Simulation summary

Crystal & Symmetry & Functional & Remark & Mixing energy relative to InBiTe$_{2}$ and InBiSe$_{2}$ in the R3m structure [meV/atom] \\
\hline
Bi$_{3}$In$_{3}$Se$_{5}$Te & Cm & B3PW91 & doubtful: it includes the strain energy of another functional's geometry & 7.378 \\